First-principles data

## KLiO (space group P4/nmm)
DFT (r2SCAN) results
total magnetic moment: 0.00 μB per formula unit

## FePd10Al (space group P3m1)
DFT (r2SCAN) results
total magnetic moment: 5.55 μB per formula unit

## Sr₂TiVO₆ (space group P4/mmm)
revTPSS results
remark: doubtful: the smearing may have much effect on the result; other calculations of this phase find no net moment
total magnetic moment: 1.00 μB per formula unit

## SrSb4Te6I2 (space group C2221)
DFT (r2SCAN) results
total magnetic moment: 0.00 μB per formula unit

## MnFe₃Ni₂ (space group C2/m)
DFT (PBEsol) results
remark: doubtful; another spin order may be lower
total magnetic moment: 5.25 μB per formula unit

## Lu₂Fe₂O₃Se₂ (space group I4/mmm)
DFT (PBEsol) results
remark: another spin order may be lower
total magnetic moment: 6.23 μB per formula unit

## NbSiSeBr₇ (space group C2)
r2SCAN+D4 results
total magnetic moment: 0.00 μB per formula unit

## caesium calcium chloride (space group I4/mcm)
r2SCAN+rVV10 results
total magnetic moment: 0.00 μB per formula unit

## BiOsO₄ (space group Cmcm)
hybrid DFT (HSE06) results
total magnetic moment: 0.00 μB per formula unit

## NaBeP (space group P4/nmm)
r2SCANh results
total magnetic moment: 0.00 μB per formula unit

## PrNiGa (space group P4/nmm)
DFT (r2SCAN) results
remark: 4f moments left out
total magnetic moment: 0.00 μB per formula unit

## HfCu (space group P21/m)
DFT (PBE) results
total magnetic moment: 0.00 μB per formula unit

## CaCu₃MnRu₃O₁₂ (space group R-3)
DFT (r2SCAN) results
total magnetic moment: 6.0 μB per formula unit

## Ca3Al (space group P63/mmc)
DFT (r2SCAN) results
total magnetic moment: 0.00 μB per formula unit

## Cs₂Co₂O₅ (space group P321)
r2SCAN+U results
total magnetic moment: 0.00 μB per formula unit

## lead(II) perrhenate (space group P-3m1)
optB86b-vdW results
total magnetic moment: 0.00 μB per formula unit